First-principles data

Na2Li2SrP2 (space group R-3m), (11-20) surface plane, 4.4 Å thick film by PBEsol → surface electron affinity χ 2.31 eV
Sr2YNbO6 (space group P21/c) by r2SCANh → high-frequency dielectric constant ε∞ 4.03